Calculated properties

DFT (r2SCAN) gives BeSiO3 (Cc) (temperature: 300) a c-axis lattice thermal conductivity at room temperature from the Boltzmann transport equation with r2SCAN of 30.75 W m⁻¹ K⁻¹.

DFT (r2SCAN) predicts that ZnGaAlHfN4 (I-4) (temperature: 300) has a c-axis lattice thermal conductivity at room temperature from the Boltzmann transport equation with r2SCAN of 29.05 W m⁻¹ K⁻¹.

DFT (r2SCAN) gives Au2Zn2CuAgSi2Te8 (P2) a c-axis lattice thermal conductivity at room temperature from the Boltzmann transport equation with r2SCAN of 0.37 W m⁻¹ K⁻¹.

r2SCAN+rVV10 gives SnHg2Ag3CsAs4Te2Se10 (C2) (temperature: 300) a c-axis lattice thermal conductivity at room temperature from the Boltzmann transport equation with r2SCAN of 0.29 W m⁻¹ K⁻¹.

DFT (r2SCAN) predicts that Fe2ScSmLi2H12 (I-42d) (temperature: 300) has a c-axis lattice thermal conductivity at room temperature from the Boltzmann transport equation with r2SCAN of 2.80 W m⁻¹ K⁻¹.

DFT (r2SCAN) gives Sc2PdB3C3Bi (R3) (temperature: 300) a c-axis lattice thermal conductivity at room temperature from the Boltzmann transport equation with r2SCAN of 3.17 W m⁻¹ K⁻¹.

r2SCAN+rVV10 gives Rb2CdSnTe4 (I-42m) (temperature: 300) a c-axis lattice thermal conductivity at room temperature from the Boltzmann transport equation with r2SCAN of 1.44 W m⁻¹ K⁻¹.

DFT (r2SCAN) predicts that ZnMg3Se4 (P-43m) (temperature: 300, grain: 1) has a c-axis lattice thermal conductivity at room temperature from the Boltzmann transport equation with r2SCAN of 16.21 W m⁻¹ K⁻¹.

r2SCAN+rVV10 gives Al4GaAs5 (P3m1) (temperature: 300) a c-axis lattice thermal conductivity at room temperature from the Boltzmann transport equation with r2SCAN of 29.50 W m⁻¹ K⁻¹.

r2SCAN+rVV10 gives Ga2LiAsSe2 (I-4m2) (temperature: 300) a c-axis lattice thermal conductivity at room temperature from the Boltzmann transport equation with r2SCAN of 8.57 W m⁻¹ K⁻¹.

DFT (r2SCAN) predicts that ZnCd2MgSb4 (Pc) (temperature: 300) has a c-axis lattice thermal conductivity at room temperature from the Boltzmann transport equation with r2SCAN of 1.27 W m⁻¹ K⁻¹.

DFT (r2SCAN) predicts that NaSi2P3 (Cmc21) (temperature: 300) has a c-axis lattice thermal conductivity at room temperature from the Boltzmann transport equation with r2SCAN of 4.79 W m⁻¹ K⁻¹.